Calculated properties

compound  space group  functional  remark  result
4H-AlN  P63mc  DFT-r2SCAN  signs depend on the cell's orientation  piezoelectric tensor component e15 0.30 C/m2; piezoelectric tensor component e31 0.43 C/m2; piezoelectric tensor component e33 -0.99 C/m2
ScTi2O5  Cc, No. 9  r2SCAN+U and HSE06  signs depend on the cell's orientation  piezoelectric tensor component e31 -0.24 C/m2; piezoelectric tensor component e32 0.09 C/m2; piezoelectric tensor component e33 0.06 C/m2; piezoelectric tensor component e35 -0.12 C/m2
Pd2OF3  Pm  PBEsol+U  signs depend on the cell's orientation  piezoelectric tensor component e11 0.09 C/m2; piezoelectric tensor component e12 0.15 C/m2; piezoelectric tensor component e13 0.21 C/m2; piezoelectric tensor component e15 -0.02 C/m2; piezoelectric tensor component e24 0.02 C/m2; piezoelectric tensor component e26 -0.07 C/m2
Eu2GeS4  P21  r2SCAN and HSE06  signs depend on the cell's orientation  piezoelectric tensor component e14 0.01 C/m2; piezoelectric tensor component e16 -0.06 C/m2; piezoelectric tensor component e21 -0.05 C/m2; piezoelectric tensor component e22 -0.69 C/m2; piezoelectric tensor component e23 0.05 C/m2; piezoelectric tensor component e25 0.01 C/m2
Co2VO3(PO4)  Cm, No. 8  r2SCAN+U and HSE06  signs depend on the cell's orientation  piezoelectric tensor component e31 -0.36 C/m2; piezoelectric tensor component e32 0.18 C/m2; piezoelectric tensor component e33 0.20 C/m2; piezoelectric tensor component e35 0.26 C/m2
Na2BaPbO4  I-42m  DFT-r2SCAN  signs depend on the cell's orientation  piezoelectric tensor component e14 -0.60 C/m2; piezoelectric tensor component e36 -2.03 C/m2
BaSr3Zr4O12  Pm, No. 6  DFT-r2SCAN  signs depend on the cell's orientation  piezoelectric tensor component e31 -0.29 C/m2; piezoelectric tensor component e32 -0.01 C/m2; piezoelectric tensor component e33 0.32 C/m2; piezoelectric tensor component e35 -0.04 C/m2
RbGeI3  P2_12_12_1, No. 19  r2SCAN+rVV10 and r2SCAN  signs depend on the cell's orientation  piezoelectric tensor component e14 0.11 C/m2; piezoelectric tensor component e25 0.00 C/m2; piezoelectric tensor component e36 -0.04 C/m2